1. CuNiPt₂O₆ in Cmmm: r2SCAN+U volume 10.5 Å³ per atom
2. V₅Al in Cmmm, P = 20 GPa: PET-OMat-S (machine-learned potential) volume 12.4 Å³ per atom
3. SnIr₂Se₅ in P2/m: r2SCAN+rVV10 volume 22.3 Å³ per atom
4. RbTl₂TcBr₈ in P2/m: r2SCAN+rVV10 volume 32.9 Å³ per atom
5. NaCe₄S₅ in I4/m: r²SCAN volume 24.4 Å³ per atom
6. YHfZn₂ in P4/mmm: r²SCAN volume 19.9 Å³ per atom
7. Ba₂Pd₆CuP in R3̄m: r²SCAN volume 20.6 Å³ per atom
8. PdAg6Au5 in C2/m: r²SCAN volume 17.1 Å³ per atom
9. CoFe₂Ni₅ in Cmmm: GGA-PBEsol volume 10.6 Å³ per atom
10. Ag₄BeCl₆ in Cc: r2SCAN+rVV10 volume 21.7 Å³ per atom
11. MgAl₁₀O₁₆ in R3m: r²SCAN volume 9.3 Å³ per atom
12. Ti₆TaNb in P2₁/m, (2,2) superlattice: r²SCAN volume 17.4 Å³ per atom